When Pt12AgIn3 [P4/mmm] is calculated with r2SCAN, the absorption cross section per particle volume (C_abs/V) for a small sphere immersed in water, 400 to 700 nm is 14 μm²/μm³ and the absorption cross section per particle volume (C_abs/V) for a small sphere immersed in water, 700 to 1350 nm is 4.0 μm²/μm³. We ran r2SCAN on SrMnSbF [P4/nmm] and found that its Sr RMS displacement per axis at 298 K is 0.101 angstrom, its Mn RMS displacement per axis at 298 K is 0.103 angstrom, its Sb RMS displacement per axis at 298 K is 0.096 angstrom and its F RMS displacement per axis at 298 K is 0.108 angstrom. We ran r²SCAN+rVV10 on orthorhombic RbIn3Br4 [Cmmm] and found that its Br 4p-band center vs. VBM (occupied states) is -2.99 eV. When ScCo5Ga7 [Imm2] is calculated with r2SCAN, the scandium 3d density of states at the Fermi energy per eV per scandium atom is 0.53, the cobalt 3d density of states at the Fermi energy per eV per cobalt atom is 0.74, the gallium 4s density of states at the Fermi energy per eV per gallium atom is 0.034 and the gallium 4p density of states at the Fermi energy per eV per gallium atom is 0.17. When Ni2SiO4 olivine is calculated with r²SCAN+U, the root mean square displacement (RMSD) of Ni along the crystallographic a axis at 298 K is 0.066 angstrom, the rms displacement of Ni along the b axis at 298 K is 0.065 angstrom, the root-mean-square displacement of nickel along the c axis at 298 K is 0.064 angstrom, the root mean square displacement (RMSD) of Si along the crystallographic a axis at 298 K is 0.062 angstrom, the rms displacement of Si along the b axis at 298 K is 0.061 angstrom and the root-mean-square displacement of silicon along the c axis at 298 K is 0.053 angstrom. When monoclinic Cs2La2CeSe6 [C2/m] is calculated with HSE06, the calculated energy band gap is 2.14 eV. We ran HSE06 with spin-orbit coupling on trigonal Tl2SnSb2Se6 [P-3] and found that its HSE06 direct–fundamental gap difference including SOC is 0.25 eV and its spin–orbit lowering of the HSE06 gap Eg is 0.04 eV. When monoclinic wolframite-type CuWO4 [P2/c] is calculated with HSE06 (remark: not the ground state), the formation energy per atom is -1.64 eV atom⁻¹. In the lab, CuWO4 (P-1) shows a formation enthalpy of -1105 kJ/mol (298 K).